## hawleyite (CdS)
GGA-PBEsol results
cell volume V (Z = 4): 198.6 Å³

## TaW5Li4 in No. 65
r2SCAN+D3(BJ) results
volume of the conventional unit cell (Z = 2): 309.1 Å³